First-principles data

C7H4BClF3KO in P21/c was studied in r²SCAN+rVV10, where its in-plane conduction-band effective mass equals 13 mₑ, its conduction-band density-of-states effective mass equals 11 mₑ, its N_c at 300 K equals 9e+20 per cm³, its energy difference between the first and second conduction bands equals 0.00 eV, its density-of-states mass m_d* for holes equals 32 mₑ and its VB effective density of states at 300 K equals 4.5e+21 per cm³.